Simulation summary

Crystal  Space group  Method  Result
La2Mg3Co2Al  Cm  r2SCAN meta-GGA  partial DOS of La 5d states at EF per eV and La atom 0.70; partial DOS of La 4f states at EF per eV and La atom 0.099; partial DOS of Co 3d states at EF per eV and Co atom 0.76; partial DOS of Al 3p states at EF per eV and Al atom 0.58
Na3CrV2Te6  C2/m, no. 12  r2SCAN+rVV10  partial DOS of Cr 3d states at EF per eV and Cr atom 0.034; partial DOS of V 3d states at EF per eV and V atom 1.01; partial DOS of Te 5s states at EF per eV and Te atom 0.003; partial DOS of Te 5p states at EF per eV and Te atom 0.26
Sr2InGa4Al3  P-4m2, no. 115  r2SCAN meta-GGA  partial DOS of Sr 4d states at EF per eV and Sr atom 0.14; partial DOS of In 5s states at EF per eV and In atom 0.087; partial DOS of In 5p states at EF per eV and In atom 0.12; partial DOS of Ga 4s states at EF per eV and Ga atom 0.038; partial DOS of Ga 4p states at EF per eV and Ga atom 0.20; partial DOS of Al 3p states at EF per eV and Al atom 0.14
LaHfZn2  P4/mmm, no. 123  r2SCAN meta-GGA  partial DOS of La 5d states at EF per eV and La atom 1.24; partial DOS of La 4f states at EF per eV and La atom 0.14; partial DOS of Hf 5d states at EF per eV and Hf atom 0.85; partial DOS of Zn 3d states at EF per eV and Zn atom 0.013
BaAg2Al  P63/mmc, no. 194  r2SCAN meta-GGA  partial DOS of Ba 5d states at EF per eV and Ba atom 0.65; partial DOS of Ag 4d states at EF per eV and Ag atom 0.073; partial DOS of Al 3p states at EF per eV and Al atom 0.96
TlCuMnTe2Se  P21/m, no. 11  r2SCAN+rVV10  partial DOS of Se 4p states at EF per eV and Se atom 0.43
Ti2V2Ga3  Cmmm, no. 65  r2SCAN meta-GGA  partial DOS of Ti 3d states at EF per eV and Ti atom 1.01; partial DOS of V 3d states at EF per eV and V atom 1.04; partial DOS of Ga 4s states at EF per eV and Ga atom 0.009; partial DOS of Ga 4p states at EF per eV and Ga atom 0.18
Sr4AgAuN  Cmcm, no. 63  r2SCAN meta-GGA  partial DOS of Sr 4d states at EF per eV and Sr atom 0.43; partial DOS of Ag 4d states at EF per eV and Ag atom 0.014; partial DOS of Au 5d states at EF per eV and Au atom 0.023; partial DOS of N 2p states at EF per eV and N atom 0.17
Ca6Ag3N  P21/c  r2SCAN meta-GGA  partial DOS of Ca 3d states at EF per eV and Ca atom 0.39; partial DOS of Ag 4d states at EF per eV and Ag atom 0.016; partial DOS of N 2p states at EF per eV and N atom 0.11
WMo2Ru5  Fmm2, no. 42  r2SCAN meta-GGA  partial DOS of W 5d states at EF per eV and W atom 0.52; partial DOS of Mo 4d states at EF per eV and Mo atom 0.62; partial DOS of Ru 4d states at EF per eV and Ru atom 0.65
AgMn3(BO3)4  R32, no. 155  r2SCAN+U  partial DOS of Ag 4d states at EF per eV and Ag atom 0.11; partial DOS of Mn 3d states at EF per eV and Mn atom 0.29; partial DOS of B 2p states at EF per eV and B atom 0.006; partial DOS of O 2p states at EF per eV and O atom 0.067
LaMg9Pd2  I41/amd, no. 141  r2SCAN meta-GGA  partial DOS of La 5d states at EF per eV and La atom 1.80; partial DOS of La 4f states at EF per eV and La atom 0.14; partial DOS of Pd 4d states at EF per eV and Pd atom 0.17